First-principles data

Compound	Symmetry	Method	Remark	Result
Al3 C3 Cr1	P63/mmc	r2SCAN meta-GGA	-	unit cell volume (14 atoms) 150.2 Å³
C2 Mg1	P42/mnm	DFT-LDA	-	unit cell volume 73.11 Å³; number of formula units Z 2
Cl5 Co1 K3	I4/mcm	r2SCAN+U+rVV10	-	unit cell volume (Z = 4) 958.7 Å³; volume per atom 26.63 Å³
In3AuP4	Pmmm	PET-MAD-S 1.6 (machine-learned potential)	-	unit cell volume (8 atoms) 166.2 Å³; volume per atom 20.78 Å³
Al1 Co2 Nd2	Immm	DFT (PBEsol)	-	unit cell volume (10 atoms) 190.5 Å³
La4 N2 O3	C2/m	MACE-MPA-0 (machine-learned potential)	-	unit cell volume (18 atoms) 348.8 Å³
Ca1 Cr1 H6	R-3	DFT-LDA	doubtful: it relaxed to a cell whose proportions differ from the given one's by over 8%	unit cell volume (hexagonal axes, Z = 3) 173.8 Å³
double perovskite Ba2EuSbO6	-	r2SCAN+D3	-	unit cell volume 611.6 Å³; number of atoms in the cell 40
Ag1 Ba1 In1 Mg3	P-6m2	r2SCAN meta-GGA	-	unit cell volume 161.9 Å³; number of atoms in the cell 6
O4 Pd1 W1	C2/c	r2SCAN meta-GGA	-	unit cell volume 322.3 Å³; number of atoms in the cell 24
F5 Nb1	C2/m	r2SCAN meta-GGA	-	unit cell volume (Z = 8) 690.7 Å³
ordered Ge0.5Si0.5O2	Pmmm	DFT (PBEsol)	-	unit cell volume (12 atoms) 103.2 Å³; volume per atom 8.603 Å³
Ca3 P2	Pnma	r2SCAN meta-GGA	-	unit cell volume (Z = 4) 503.0 Å³
Ba1 Cu3 S3	Pnma	r2SCAN+rVV10	-	unit cell volume 549.1 Å³; number of atoms in the cell 28
InGaSb2	I-42d	PET-OMAD-S (machine-learned potential)	-	unit cell volume 502.7 Å³; number of atoms in the cell 16
Ca3 Mn2 S7 Tl4	P3m1	r2SCAN meta-GGA	-	unit cell volume 422.2 Å³; number of atoms in the cell 16; volume per atom 26.39 Å³
Mo3 W1	P2/m	r2SCAN meta-GGA	-	unit cell volume 63.07 Å³; number of formula units Z 1; volume per atom 15.77 Å³
Cu2 S1 Se1	P3m1	r2SCAN meta-GGA	-	unit cell volume 77.52 Å³; number of formula units Z 1
Ga1 N3 Sc2	C2/m	r2SCAN meta-GGA	-	unit cell volume (Z = 4) 258.3 Å³
SrIr4Ge6	I-42m	r2SCAN meta-GGA	-	unit cell volume (Z = 2) 398.9 Å³
Ge1 Li2 Pb1 Se4	I-42m	DFT (PBEsol)	-	unit cell volume (16 atoms) 370.2 Å³
Sc1 Th3	Pm-3m	r2SCAN meta-GGA	-	unit cell volume 122.6 Å³; number of formula units Z 1
Ni2 Sb2 Ta1	Pnma	r2SCAN+rVV10	-	unit cell volume 381.6 Å³; number of formula units Z 4; volume per atom 19.08 Å³
Al4 Ga2 P3 Sb3	P-4m2	PET-MAD-S 1.6+D3(BJ) (machine-learned potential)	-	unit cell volume (12 atoms) 290.4 Å³; volume per atom 24.20 Å³
chalcopyrite ZnGeAs2	-	DFT (PBEsol)	-	unit cell volume (Z = 4) 357.7 Å³
As1 Br1 Pb1 Sr1	Pmm2	PET-MAD-S 1.6+D3(BJ) (machine-learned potential)	-	unit cell volume 171.4 Å³; number of atoms in the cell 4; volume per atom 42.85 Å³
Cu1 Mg32 O40 V7	P4/m	r2SCAN+U	-	unit cell volume (80 atoms) 758.4 Å³
ordered Mg0.5Hg0.25Zn0.25Se	P-4m2	PET-MAD-S 1.6 (machine-learned potential)	-	unit cell volume (8 atoms) 209.7 Å³
Ba2 O6 Sr1 Zn3	C2	r2SCAN meta-GGA	-	unit cell volume 389.0 Å³; number of atoms in the cell 24
Al2 Rh1	P-62m	r2SCAN+SOC	-	unit cell volume (Z = 3) 128.3 Å³
C1 Si7	Cm	Tersoff (force field)	-	unit cell volume (Z = 2) 272.9 Å³
Fe4 Rh2 Si6 Y3	I4/mmm	r2SCAN meta-GGA	-	unit cell volume (30 atoms) 477.6 Å³; volume per atom 15.92 Å³